Calculated properties

formula & symmetry & theory & result \\
\hline
Gd$_5$Ga$_3$ & I4/mcm, #140 & r2SCAN & mass per unit volume 7.82 g/cc; signed distance to the hull of all other phases (positive above) 1 meV per atom; cohesive energy per atom 4.12 eV per atom; DOS at the Fermi level 0.86 per eV per atom \\
SnClF & Pnma & r²SCAN+rVV10 & mass per unit volume 4.35 g/cc; signed distance to the hull of all other phases (positive above) -5 meV per atom; cohesive energy per atom 3.74 eV per atom \\